DFT results

Compound & Space group & Method & Result \\
\hline
Cs₂CoNbS₄ & No. 2 & r2SCAN+rVV10 shifted to the HSE06 gap & calculated onset above band gap 0.07 eV; direct absorption at 589 nm 0.00 per μm; efficiency of an ideal solar cell 0.5 μm thick by direct absorption 10.4 % \\
Au₂InSbSe₄ & No. 1 & r2SCAN+rVV10 shifted to the HSE06 gap & calculated onset above band gap 0.58 eV; onset of direct absorption at 10 per μm 2.17 eV; direct absorption at 589 nm 7.6 per μm; efficiency of an ideal solar cell 0.5 μm thick by direct absorption 17.0 % \\
Mn₂Nb₃VO₁₂ & No. 7 & r2SCAN+U shifted to the HSE06 gap & calculated onset above band gap 0.19 eV; onset of direct absorption at 10 per μm 2.57 eV; direct absorption at 589 nm 0.00 per μm; efficiency of an ideal solar cell 0.5 μm thick by direct absorption 15.8 % \\
indium monotelluride & No. 160 & r2SCAN+rVV10 shifted to the HSE06 gap & calculated onset above band gap 0.25 eV; onset of direct absorption at 10 per μm 2.63 eV; direct absorption at 589 nm 2.5 per μm; efficiency of an ideal solar cell 0.5 μm thick by direct absorption 24.0 % \\
La₂Ag₂O₂SeS & No. 99 & r2SCAN shifted to the HSE06 gap & calculated onset above band gap 0.05 eV; onset of direct absorption at 10 per μm 3.49 eV; direct absorption at 589 nm 0.00 per μm; efficiency of an ideal solar cell 0.5 μm thick by direct absorption 15.7 % \\
Tl₂CdUS₄ & No. 10 & r2SCAN+rVV10 shifted to the HSE06 gap & calculated onset above band gap 0.42 eV; onset of direct absorption at 10 per μm 2.84 eV; direct absorption at 589 nm 0.00 per μm; efficiency of an ideal solar cell 0.5 μm thick by direct absorption 11.8 % \\
AgCrSnS₄ & No. 74 & r2SCAN shifted to the HSE06 gap & calculated onset above band gap 0.06 eV; onset of direct absorption at 10 per μm 2.42 eV; direct absorption at 589 nm 3.6 per μm; efficiency of an ideal solar cell 0.5 μm thick by direct absorption 30.3 % \\
Ba₂La₂MnW₂O₁₂ & No. 166 & r2SCAN+U shifted to the HSE06 gap & calculated onset above band gap 0.12 eV; onset of direct absorption at 10 per μm 2.78 eV; direct absorption at 589 nm 0.00 per μm; efficiency of an ideal solar cell 0.5 μm thick by direct absorption 10.0 % \\